{"formula": "Ca2Ga2GeO7", "sg": "No. 4", "case": "hole carriers", "xc": "HSE06+SOC", "remark": "The holes are so heavy that they may hop rather than move in bands, which the calculation assumes", "absolute Seebeck coefficient S(T = 600 K) at doping level N = 1e+18 cm⁻³ [uV/K]": 783, "absolute Seebeck coefficient S(T = 600 K) at doping level N = 1e+19 cm⁻³ [uV/K]": 585, "absolute Seebeck coefficient S(T = 600 K) at doping level N = 1e+20 cm⁻³ [uV/K]": 387, "absolute Seebeck coefficient S(T = 600 K) at doping level N = 1e+21 cm⁻³ [uV/K]": 196}
{"formula": "CsIOF4", "sg": "No. 62", "case": "conduction electrons", "xc": "HSE06+SOC", "remark": "The electrons are so heavy that they may hop rather than move in bands, which the calculation assumes", "absolute Seebeck coefficient S(T = 600 K) at doping level N = 1e+18 cm⁻³ [uV/K]": -757, "absolute Seebeck coefficient S(T = 600 K) at doping level N = 1e+19 cm⁻³ [uV/K]": -558, "absolute Seebeck coefficient S(T = 600 K) at doping level N = 1e+20 cm⁻³ [uV/K]": -360, "absolute Seebeck coefficient S(T = 600 K) at doping level N = 1e+21 cm⁻³ [uV/K]": -158}
{"formula": "Sr3P3N7", "sg": "No. 13", "case": "conduction electrons", "xc": "HSE06+SOC", "absolute Seebeck coefficient S(T = 600 K) at doping level N = 1e+18 cm⁻³ [uV/K]": -728, "absolute Seebeck coefficient S(T = 600 K) at doping level N = 1e+19 cm⁻³ [uV/K]": -530, "absolute Seebeck coefficient S(T = 600 K) at doping level N = 1e+20 cm⁻³ [uV/K]": -334, "absolute Seebeck coefficient S(T = 600 K) at doping level N = 1e+21 cm⁻³ [uV/K]": -145}
{"formula": "Li2HfO3", "sg": "No. 15", "case": "hole carriers", "xc": "HSE06+SOC", "absolute Seebeck coefficient S(T = 600 K) at doping level N = 1e+18 cm⁻³ [uV/K]": 754, "absolute Seebeck coefficient S(T = 600 K) at doping level N = 1e+19 cm⁻³ [uV/K]": 556, "absolute Seebeck coefficient S(T = 600 K) at doping level N = 1e+20 cm⁻³ [uV/K]": 364, "absolute Seebeck coefficient S(T = 600 K) at doping level N = 1e+21 cm⁻³ [uV/K]": 201}
{"formula": "Ca2PdF6", "sg": "No. 64", "case": "hole carriers", "xc": "HSE06+SOC", "remark": "The holes are so heavy that they may hop rather than move in bands, which the calculation assumes", "absolute Seebeck coefficient S(T = 600 K) at doping level N = 1e+18 cm⁻³ [uV/K]": 822, "absolute Seebeck coefficient S(T = 600 K) at doping level N = 1e+19 cm⁻³ [uV/K]": 623, "absolute Seebeck coefficient S(T = 600 K) at doping level N = 1e+20 cm⁻³ [uV/K]": 424, "absolute Seebeck coefficient S(T = 600 K) at doping level N = 1e+21 cm⁻³ [uV/K]": 222}
{"formula": "Ca2OTe", "sg": "No. 129", "case": "conduction electrons", "xc": "HSE06+SOC", "absolute Seebeck coefficient S(T = 600 K) at doping level N = 1e+18 cm⁻³ [uV/K]": -475, "absolute Seebeck coefficient S(T = 600 K) at doping level N = 1e+19 cm⁻³ [uV/K]": -280, "absolute Seebeck coefficient S(T = 600 K) at doping level N = 1e+20 cm⁻³ [uV/K]": -112}
{"formula": "Sr4Al6CrO16", "sg": "I-4m2", "case": "electrons", "xc": "r²SCAN+SOC", "remark": "The electrons are so heavy that they may hop rather than move in bands, which the calculation assumes", "absolute Seebeck coefficient S(T = 600 K) at doping level N = 1e+18 cm⁻³ [uV/K]": -727, "absolute Seebeck coefficient S(T = 600 K) at doping level N = 1e+19 cm⁻³ [uV/K]": -528, "absolute Seebeck coefficient S(T = 600 K) at doping level N = 1e+20 cm⁻³ [uV/K]": -329, "absolute Seebeck coefficient S(T = 600 K) at doping level N = 1e+21 cm⁻³ [uV/K]": -121}
{"formula": "CuNbO3", "sg": "No. 12", "case": "hole carriers", "xc": "r²SCAN+SOC", "remark": "The undoped crystal's own electrons and holes change the coefficient by 10 μV/K or more up to 10¹⁹ per cm³ at 900 K, and the second set's often at heavier doping and lower temperature too. Those values, of which some even have their sign reversed, hang on the gap, and on giving electrons and holes the same relaxation time. r2SCAN usually makes a gap too narrow. HSE06 gives these bands a gap of 2.19 eV; The holes are so heavy that they may hop rather than move in bands, which the calculation assumes", "absolute Seebeck coefficient S(T = 600 K) at doping level N = 1e+18 cm⁻³ [uV/K]": 838, "absolute Seebeck coefficient S(T = 600 K) at doping level N = 1e+19 cm⁻³ [uV/K]": 642, "absolute Seebeck coefficient S(T = 600 K) at doping level N = 1e+20 cm⁻³ [uV/K]": 444, "absolute Seebeck coefficient S(T = 600 K) at doping level N = 1e+21 cm⁻³ [uV/K]": 243}
{"formula": "ordered CuAlTe0.5Se1.5", "sg": "No. 5", "case": "hole carriers", "xc": "r²SCAN+SOC", "absolute Seebeck coefficient S(T = 600 K) at doping level N = 1e+18 cm⁻³ [uV/K]": 647, "absolute Seebeck coefficient S(T = 600 K) at doping level N = 1e+19 cm⁻³ [uV/K]": 451, "absolute Seebeck coefficient S(T = 600 K) at doping level N = 1e+20 cm⁻³ [uV/K]": 271, "absolute Seebeck coefficient S(T = 600 K) at doping level N = 1e+21 cm⁻³ [uV/K]": 140}
{"formula": "BaBiNbO6", "sg": "P-31c", "case": "electrons", "xc": "r²SCAN+SOC", "absolute Seebeck coefficient S(T = 600 K) at doping level N = 1e+18 cm⁻³ [uV/K]": -612, "absolute Seebeck coefficient S(T = 600 K) at doping level N = 1e+19 cm⁻³ [uV/K]": -414, "absolute Seebeck coefficient S(T = 600 K) at doping level N = 1e+20 cm⁻³ [uV/K]": -219, "absolute Seebeck coefficient S(T = 600 K) at doping level N = 1e+21 cm⁻³ [uV/K]": -52}
{"formula": "Ba2P2S6", "sg": "P21/c", "case": "electrons", "xc": "r²SCAN+SOC", "absolute Seebeck coefficient S(T = 600 K) at doping level N = 1e+18 cm⁻³ [uV/K]": -718, "absolute Seebeck coefficient S(T = 600 K) at doping level N = 1e+19 cm⁻³ [uV/K]": -519, "absolute Seebeck coefficient S(T = 600 K) at doping level N = 1e+20 cm⁻³ [uV/K]": -321, "absolute Seebeck coefficient S(T = 600 K) at doping level N = 1e+21 cm⁻³ [uV/K]": -126}
{"formula": "PtAsP", "sg": "No. 198", "case": "hole carriers", "xc": "r²SCAN+SOC", "remark": "The undoped crystal's own electrons and holes change the coefficient by 10 μV/K or more up to 10¹⁸ per cm³ at 900 K, and the second set's often at heavier doping and lower temperature too. Those values hang on the gap, and on giving electrons and holes the same relaxation time. r2SCAN usually makes a gap too narrow. HSE06 gives these bands a gap of 1.10 eV", "absolute Seebeck coefficient S(T = 600 K) at doping level N = 1e+18 cm⁻³ [uV/K]": 615, "absolute Seebeck coefficient S(T = 600 K) at doping level N = 1e+19 cm⁻³ [uV/K]": 419, "absolute Seebeck coefficient S(T = 600 K) at doping level N = 1e+20 cm⁻³ [uV/K]": 231, "absolute Seebeck coefficient S(T = 600 K) at doping level N = 1e+21 cm⁻³ [uV/K]": 80}
{"formula": "AgV3O8", "sg": "No. 11", "case": "hole carriers", "xc": "r²SCAN+SOC", "remark": "The undoped crystal's own electrons and holes change the coefficient by 10 μV/K or more up to 10¹⁸ per cm³ at 600 K and up to 10²⁰ at 900 K, and the second set's often at heavier doping and lower temperature too. Those values, of which some even have their sign reversed, hang on the gap, and on giving electrons and holes the same relaxation time. r2SCAN usually makes a gap too narrow. HSE06 gives these bands a gap of 2.04 eV; The holes are so heavy that they may hop rather than move in bands, which the calculation assumes", "absolute Seebeck coefficient S(T = 600 K) at doping level N = 1e+18 cm⁻³ [uV/K]": 511, "absolute Seebeck coefficient S(T = 600 K) at doping level N = 1e+19 cm⁻³ [uV/K]": 604, "absolute Seebeck coefficient S(T = 600 K) at doping level N = 1e+20 cm⁻³ [uV/K]": 409, "absolute Seebeck coefficient S(T = 600 K) at doping level N = 1e+21 cm⁻³ [uV/K]": 208}
{"formula": "BaZnOS", "sg": "No. 63", "case": "hole carriers", "xc": "HSE06+SOC", "absolute Seebeck coefficient S(T = 600 K) at doping level N = 1e+18 cm⁻³ [uV/K]": 583, "absolute Seebeck coefficient S(T = 600 K) at doping level N = 1e+19 cm⁻³ [uV/K]": 386, "absolute Seebeck coefficient S(T = 600 K) at doping level N = 1e+20 cm⁻³ [uV/K]": 198, "absolute Seebeck coefficient S(T = 600 K) at doping level N = 1e+21 cm⁻³ [uV/K]": 74}
{"formula": "ordered In0.5Al0.5N", "sg": "No. 33", "case": "conduction electrons", "xc": "r²SCAN+SOC", "absolute Seebeck coefficient S(T = 600 K) at doping level N = 1e+18 cm⁻³ [uV/K]": -390, "absolute Seebeck coefficient S(T = 600 K) at doping level N = 1e+19 cm⁻³ [uV/K]": -202, "absolute Seebeck coefficient S(T = 600 K) at doping level N = 1e+20 cm⁻³ [uV/K]": -67}
{"formula": "ordered Hf0.5Zr0.5GeO4", "sg": "No. 119", "case": "hole carriers", "xc": "HSE06+SOC", "absolute Seebeck coefficient S(T = 600 K) at doping level N = 1e+18 cm⁻³ [uV/K]": 816, "absolute Seebeck coefficient S(T = 600 K) at doping level N = 1e+19 cm⁻³ [uV/K]": 617, "absolute Seebeck coefficient S(T = 600 K) at doping level N = 1e+20 cm⁻³ [uV/K]": 420, "absolute Seebeck coefficient S(T = 600 K) at doping level N = 1e+21 cm⁻³ [uV/K]": 226}